UTh2Sr3N6 (space group C2/m) was studied in r2SCAN, where its cell volume V (Z = 2) equals 419.8 Å³ and its volume per atom equals 17.49 Å³. Within PBEsol, HfCaSb2 (space group R-3m) is found to have a cell volume V (hexagonal axes) of 322.4 Å³ and a number of atoms in the cell of 12. Within r2SCAN, CdCu2SiS2Se2 (space group P1) is found to have a cell volume V (Z = 1) of 165.5 Å³. Y5TeSe5 (space group C2/m) was studied in PBEsol, where its cell volume V equals 568.7 Å³ and its number of formula units Z equals 2. Within r2SCAN, Al (space group Fm-3m) is found to have a cell volume V of 64.04 Å³ and a number of atoms in the cell of 4. BaInAlGe2 (space group P3m1) was studied in WC, where its cell volume V (Z = 1) equals 131.0 Å³. silicon disulfide (space group Pna2_1) was studied in LDA, where its cell volume V (12 atoms) equals 245.6 Å³ and its volume per atom equals 20.46 Å³. Within PBEsol, scandium monoboride (space group R-3m) is found to have a cell volume V (hexagonal axes, 12 atoms) of 161.4 Å³. CdSiSb2 (space group P4/mmm) was studied in SevenNet-0 (machine-learned potential), where its cell volume V (Z = 1) equals 97.01 Å³ and its volume per atom equals 24.25 Å³. Within PBEsol, half-Heusler NiLuSb is found to have a cell volume V (Z = 4) of 236.5 Å³. AlB2-type NbB2 (space group P6/mmm) was studied in LDA, where its cell volume V equals 26.67 Å³ and its number of formula units Z equals 1. Within PET-MAD-S 1.6 (machine-learned potential), SnZn2Te4 (space group P-42m) is found to have a cell volume V of 225.5 Å³, a number of atoms in the cell of 7 and a volume per atom of 32.21 Å³.